DFT results

Formula  Symmetry  Theory  Momentum relaxation time τ_m for holes [fs]  Hole mobility μ_h along the tetragonal, trigonal or hexagonal c axis [cm2/V·s]  Mobility of holes along the most favourable axis, computed using full matrix elements [cm2/V·s]  abs(S) at n_h = 10¹⁸ cm⁻³ (same model) [μV/K]  Valence-band DOS mass m*_DOS based on HSE06 band energies [m_0]  μ_n in the basal plane of a hexagonal, trigonal or tetragonal structure [cm2/V·s]
chalcopyrite BeSnAs2  I-42d  PBEsol, with HSE06's band energies  140  530  810  320  0.30  470